First-principles data

We ran r2SCAN on CuHf [No. 99] and found that its DOS at the Fermi level is 0.58 per eV per atom.

We ran r2SCAN on Y2NiAl2 [Immm] and found that its DOS at the Fermi level is 0.81 per eV per atom.

When Y8As3PTe4 [No. 166] is calculated with r2SCAN+rVV10, the DOS at the Fermi level is 0.40 per eV per atom.

When Rh5Ir2Pt [I4/mmm] is calculated with r2SCAN, the DOS at the Fermi level is 1.11 per eV per atom.

When W4VNb [No. 123] is calculated with r2SCAN, the DOS at the Fermi level is 0.37 per eV per atom.

When W6VNb [No. 65] is calculated with r2SCAN, the DOS at the Fermi level is 0.38 per eV per atom.

When Mg8Au3Bi2 [Cmmm] is calculated with r2SCAN, the DOS at the Fermi level is 0.22 per eV per atom.

We ran r2SCAN on Sc2IrPd [P4/mmm] and found that its DOS at the Fermi level is 0.47 per eV per atom.

We ran r2SCAN on SrRh6Se8 [R-3] and found that its DOS at the Fermi level is 0.45 per eV per atom.

When Al3Fe4Si [No. 123] is calculated with r2SCAN, the DOS at the Fermi level is 0.38 per eV per atom.

When MoO2 [No. 62] is calculated with r2SCAN+U, the DOS at the Fermi level is 0.064 per eV per atom.

We ran r2SCAN+rVV10 on ZrPa3Cs3Te8 [No. 166] and found that its DOS at the Fermi level is 0.52 per eV per atom.

When RuY2Ge [No. 38] is calculated with r2SCAN, the DOS at the Fermi level is 0.46 per eV per atom.

When Zr5Fe4Zn [P4/mmm] is calculated with r2SCAN, the DOS at the Fermi level is 0.57 per eV per atom.

When PdRhMg4Si2 [No. 187] is calculated with r2SCAN, the DOS at the Fermi level is 0.17 per eV per atom.

When Al3Ru4Cr [No. 123] is calculated with r2SCAN, the DOS at the Fermi level is 0.60 per eV per atom.

We ran r2SCAN on Ti5Co4Ir [P4/mmm] and found that its DOS at the Fermi level is 0.53 per eV per atom.

We ran r2SCAN on InPd5Sc2 [No. 55] and found that its DOS at the Fermi level is 0.65 per eV per atom.

We ran r2SCAN on Zn6AuPt3 [No. 11] and found that its DOS at the Fermi level is 0.27 per eV per atom.

We ran r2SCAN on In3Au8Ca [No. 160] and found that its DOS at the Fermi level is 0.50 per eV per atom.

We ran r2SCAN on Co16Mg6Si7 [No. 225] and found that its DOS at the Fermi level is 0.62 per eV per atom.

We ran r2SCAN+rVV10 on La2BaP [No. 160] and found that its DOS at the Fermi level is 1.07 per eV per atom.

When BiZnAg2 [No. 123] is calculated with r2SCAN, the DOS at the Fermi level is 0.28 per eV per atom.

We ran r2SCAN on Zn4Rh5Sc [No. 123] and found that its DOS at the Fermi level is 0.41 per eV per atom.